First-principles data

compound, space group, case, functional, hole transport effective mass m*σ from HSE06 bands [m₀]
Cs2AgAlCl6, Fm-3m, carriers: both, "a thermal average over PBEsol's bands (fitted to HSE06's, with spin-orbit coupling)", 1.729